Compound, Space group, Method, Result
Au2PdSn, P-6m2, PBE, cell volume V 86.37 Å³; number of atoms in the cell 4
monoclinic ordered Si0.5Ge0.5, #8, PET-OMat-S (machine-learned potential), cell volume V (24 atoms) 526.9 Å³; volume per atom 21.95 Å³
trigonal SrOs2O6, #162, r2SCAN, cell volume V (9 atoms) 125.0 Å³; volume per atom 13.89 Å³
orthorhombic Li3AlGeO5, #33, r2SCAN, cell volume V 412.8 Å³; number of atoms in the cell 40
tetragonal HfTa2Fe3, #123, mBEEF, cell volume V 86.13 Å³; number of atoms in the cell 6
InB4N5, I-4m2, SG4, cell volume V 145.7 Å³; number of atoms in the cell 20
Ru3Sn4, R-3m, SevenNet-l3i5 (machine-learned potential), cell volume V (hexagonal axes) 406.6 Å³; number of formula units Z 3; volume per atom 19.36 Å³
monoclinic Na3Zn2SbO6, #12, r2SCAN, cell volume V 265.9 Å³; number of formula units Z 2
tetragonal CuCd2InS4, #121, HSE06, cell volume V 375.7 Å³; number of atoms in the cell 16
MnGaSi, Pnma, PBEsol, cell volume V 144.2 Å³; number of atoms in the cell 12
HgZn2Te3, Cc, r²SCAN+rVV10, cell volume V 722.2 Å³; number of atoms in the cell 24
monoclinic Hg4Zn3Cd3S6Te4, #8, PBEsol, cell volume V 1065 Å³; number of formula units Z 2
monoclinic Sn3Si2CGe4, #5, GFN1-xTB (tight binding), cell volume V (Z = 2) 444.5 Å³
hexagonal Ti3MgN2, #194, LDA, cell volume V (Z = 2) 148.7 Å³
triclinic K2FeSnCl6, #2, r²SCAN+U+rVV10, cell volume V 269.8 Å³; number of formula units Z 1
triclinic TaWO5(ClO2), #2, r²SCAN+rVV10, cell volume V 275.8 Å³; number of formula units Z 2